First-principles data

Within DFT-PBEsol, Ag5SnSb [P4/mmm, no. 123] is found to have a unit cell volume of 140.5 Å³ and a number of formula units Z of 1. Within PET-MAD-S 1.6 (machine-learned potential), PdPtSbCd [P3m1] is found to have a unit cell volume of 81.38 Å³ and a number of atoms in the cell of 4. NaBrO3 [P213] was studied in r²SCAN0, where its unit cell volume equals 291.4 Å³, its number of formula units Z equals 4 and its volume per atom equals 14.57 Å³. TlBiF4 [P4/mmm, no. 123] was studied in DFT-r2SCAN, where its conventional cell volume (6 atoms) equals 105.5 Å³.